crystal	space group	system	method	density of electronic states g(E) within roughly 0.2 eV on either side of the Fermi level [states/eV per atom]	energy relative to the unstrained structure [meV/atom]	shear stress component [GPa]
Cu4Al	R-3m	shear strain of +3.6% between the [0001] and [11-20] directions	DFT-PBEsol	0.324	2.563	1.886